First-principles data

FeUCl₆ [C2/m], 57Fe Mössbauer spectroscopy | r²SCAN+rVV10 | isomer shift against α-iron (Fe) 1.00 mm/s | quadrupole splitting (Fe) 2.84 mm/s | field gradient Vzz (Fe) 16.9 ×10²¹ V/m² | field gradient's asymmetry (Fe) 0.25 | spin moment in atomic sphere (Fe) 3.58 μB